compound	space group	system	method	cleaving energy [J m⁻²]
SrSbSe2F	P4/nmm	nanosheet, 1-layer-thick film	PBE+D3(BJ)	0.63
BiSb3STe5	Cm	nanosheet, number of layers: 2	PBE+D3(BJ)	0.59
C	R-3m	sheet, 3 layers	DFT-LDA	0.16
r-BN	-	nanosheet, number of layers: 4	DFT-LDA	0.16
InTe (indium telluride)	P6_3/mmc	nanosheet, number of layers: 3	PBE+D3(BJ)	0.30
Ge3Si3P4As2	Cm	nanosheet, number of layers: 2	SevenNet-0+D3(BJ) (machine-learned potential)	0.42
GeSb2Te4	R3m	nanosheet, number of layers: 2	rVV10	0.50
WMoTe4	Cm	sheet, 4 layers	r2SCAN+D3(BJ)	0.44